When tetragonal Cs3Tl2I2Br5 (space group I4/mmm) is calculated with r2SCAN+rVV10, the E_hull is 27 meV/atom, the E_coh is 2.78 eV/atom, the total DOS at the Fermi energy is 0.22 per eV per atom, the Sommerfeld parameter γ from the bare DOS at EF is 6.1 mJ/(mol K²), the volumetric mass density is 4.89 g cm⁻³ and the E_form (SOC) is -1.311 eV/atom.